Calculated properties

crystal & space group & theory & E$_{g}$^dir − E$_{g}$ (DD-r2SCANH) [eV] \\
\hline
aluminum phosphate & No. 62 & DD-r2SCANH & 0.08 \\
Ag$_{2}$MgTe$_{2}$ & No. 164 & DD-r2SCANH with spin-orbit coupling & 0.08 \\